According to r2SCAN meta-GGA, MnNaP in P4/nmm has a magnetization M of 0.0 μB per atom.
At the r²SCAN+rVV10 level, KZnAs in P-6m2 shows a magnetization M of 0.0 μB per atom.
According to r2SCAN meta-GGA, TiAl3-type Pd$_{3}$Ta has a magnetization M of 0.0 μB per atom.
According to DFT (PBEsol), TlPd2Se3 in R-3m has a magnetization M of 0.0 μB per atom.
At the r2SCAN meta-GGA level, AuBa$_{6}$InN$_{2}$ in P2$_{1}$/m shows a magnetization M of 0.1 μB per atom.
According to r²SCAN+rVV10, AgAsS$_{4}$Tl$_{2}$ in C2/c has a magnetization M of 0.0 μB per atom.
At the r²SCAN+rVV10 level, Br$_{2}$OV$_{2}$ in I4/mmm shows a magnetization M of 0.0 μB per atom.
At the DFT (PBE) level, Au$_{2}$Tm in I4/mmm (remark: 4f moments left out) shows a magnetization M of 0.0 μB per atom.
At the r2SCAN meta-GGA level, Bi$_{2}$OsSc$_{3}$Zr$_{3}$ in P-62m (remark: the magnetic order is undecided) shows a magnetization M of 0.2 μB per atom.
At the DFT (PBE) level, IO$_{6}$RbSn in P312 shows a magnetization M of 0.0 μB per atom.
According to r2SCAN meta-GGA, Li$_{3}$NbO$_{4}$ in Pmn2$_{1}$ has a magnetization M of 0.0 μB per atom.
According to r²SCAN+D4, Al$_{2}$Te$_{6}$Zr in Pm has a magnetization M of 0.0 μB per atom.
At the r2SCAN meta-GGA level, FeB-type GeZr shows a magnetization M of 0.0 μB per atom.
At the r2SCAN meta-GGA level, CuKS$_{3}$Zr in Cmcm shows a magnetization M of 0.0 μB per atom.
According to r2SCAN meta-GGA, Ra2ScGaO5 in P63/mmc has a magnetization M of 0.0 μB per atom.
According to r²SCAN+rVV10, C$_{6}$Ca$_{2}$P in R-3m has a magnetization M of 0.0 μB per atom.